First-principles data

- WAsO₄ [Amm2, #38]: PET-OMAD-S (machine-learned potential) volume of the conventional unit cell (12 atoms) 190.2 Å³, volume per atom 15.85 Å³
- Pb₄Se₃Te [P4/mmm, #123]: HSE volume of the conventional unit cell 245.8 Å³, number of atoms in the cell 8
- Ag₂NbO₃ [Pma2, #28]: r²SCAN volume of the conventional unit cell 176.0 Å³, number of atoms in the cell 12
- MgSnO₂ [P4mm, #99]: rev-vdW-DF2 volume of the conventional unit cell (12 atoms) 210.7 Å³
- Al5PSb4 [I-4]: GGA-PBEsol volume of the conventional unit cell 542.7 Å³, number of atoms in the cell 20
- Ag₂BiInTe₄ [I-42m, #121]: r2SCAN+rVV10 volume of the conventional unit cell (Z = 2) 567.4 Å³
- Li₄Ba₃Si₈ [C2/m, #12]: r2SCAN+rVV10 volume of the conventional unit cell 640.8 Å³, number of formula units Z 2
- Ti₃GaN [Pm-3m, #221]: GGA-PBEsol volume of the conventional unit cell 67.15 Å³, number of atoms in the cell 5
- BaMnSb₂ [I4/mmm, #139]: PET-OMat-S (machine-learned potential) volume of the conventional unit cell (16 atoms) 488.7 Å³, volume per atom 30.55 Å³
- rock-salt lanthanum antimonide [Fm-3m, #225]: BEEF-vdW volume of the conventional unit cell 285.8 Å³, number of formula units Z 4
- Ti4N2AsSb [P-6m2]: HSE03 volume of the conventional unit cell 107.5 Å³, number of formula units Z 1
- Ru₆Zn₂Si₃Ge [I4mm, #107]: r²SCAN volume of the conventional unit cell 309.8 Å³, number of formula units Z 2
- indium monosulfide (InS) [Pnnm, #58]: r²SCAN volume of the conventional unit cell 198.8 Å³, number of formula units Z 4
- LaRu₂P₂ [I4/mmm, #139]: GGA-PBEsol volume of the conventional unit cell (10 atoms) 170.6 Å³
- Sr₄Nb₄O₁₁ [P4/mmm, #123]: r²SCAN volume of the conventional unit cell 261.1 Å³, number of formula units Z 1, volume per atom 13.74 Å³
- Ba₃Pd₄Cu₄ [I-43m, #217]: r²SCAN volume of the conventional unit cell 488.6 Å³, number of atoms in the cell 22, volume per atom 22.21 Å³